First-principles data

Formula; Symmetry; System; Theory; Longest Al–neighbour distance in the first coordination sphere [Å]; out-of-plane strain normal to (001) [%]
Al4N3F3; C2; -1% biaxial strain in the (001) plane; PBE; 2.106; 0.570